Ca2Au2In [Immm] by r²SCAN -> elastic constant C11 95.8 GPa, elastic constant C12 67.3 GPa, elastic constant C13 48.2 GPa, elastic constant C22 88.4 GPa, elastic constant C23 35.3 GPa, elastic constant C33 70.1 GPa